Formula, Space group, Method, Theoretical absorption onset relative to the band gap [eV], Absorption threshold for vertical transitions at α = 10 μm⁻¹ [eV], α_direct at λ = 589 nm [per μm], "Ideal solar cell efficiency η (thickness L = 0.5 μm, direct absorption) [%]"
UPuCl6 (uranium plutonium chloride), R-3, r2SCAN+U shifted to the HSE06 gap, 0.03, 1.75, 0.00, 10.3